First-principles data

TiHfCa2O6 (P4/mcc) | optB88-vdW | energy relative to the I4/m order 10.90 meV/atom